Computed values

tetragonal potassium hexabromostannate / MACE-MPA-0 (machine-learned potential) / cell volume: 653.6 Å³ / number of formula units Z: 2 / volume per atom: 36.31 Å³
PoSe₂ in R3̄m / r²SCAN+rVV10 / cell volume (hexagonal axes): 530.8 Å³ / number of atoms in the cell: 18
CuSrO₂ in Cmmm / HSE12 / cell volume: 104.9 Å³ / number of formula units Z: 2
BiYCl₆ in P2₁/m / r²SCAN+rVV10 / cell volume: 385.1 Å³ / number of formula units Z: 2